Compound, Symmetry, System, Method, Remark, Electronic specific heat coefficient [mJ/(mol K²)], lab value
CoSn2, I4/mcm, -, PBEsol+DMFT, -, 4.680, -
CuIrPdTi(110) surface, F4̄3m, 4.3 Å thick film, PBEsol+DMFT, -, 5.756, -
γ′-AlNi₃, -, uniaxial strain ε = -1% along [001], PBEsol+DMFT, -, 21.048, unstrained AlNi3 (Pm-3m): Sommerfeld coefficient = 35.732 mJ/(mol K²)
NbCu3, P63/mmc, -, PBEsol+DMFT, -, 12.476, -
Hf2FePb, Cmcm, -, PBEsol+DMFT, -, 17.020, -
SbVZr, I4/mmm, -, PBEsol+DMFT, -, 5.130, -
AlCo₂GaNi₂Ti₂, P4̄m2, -, PBEsol+DMFT, -, 26.264, -
NiSSe, R3̄m, "two-dimensional crystal, 1-layer", PBEsol+DMFT, -, 3.696, -
Sr2CuO3, Immm, -2% uniaxial strain along [001], PBEsol+DMFT, "doubtful: the run may have ended in a false, metastable or unconverged electronic or spin state", 2.490, -
AsCoNi, P6̄2m, -, PBEsol+DMFT, -, 8.145, -
BaFeP₂Pt, F222, "uniaxial strain ∥ [110]: -4.5%, transverse dimensions constant", PBEsol+DMFT, -, 20.250, -
S₄Se₂Ti₂W, Cm, -, PBEsol+DMFT, -, 11.304, -
AlCuMn, P4/nmm, -, PBEsol+DMFT, -, 8.073, -
CNb₂, P3̄m1, -, PBEsol+DMFT, -, 2.898, "NbC0.5 (alloy, orthorhombic): Sommerfeld coefficient = 0.839 mJ/(mol K²)"
CaLaCoCu, Amm2, -, PBEsol+DMFT, -, 9.300, -
GaHfTi₂, Pmmm, -, PBEsol+DMFT, -, 12.908, -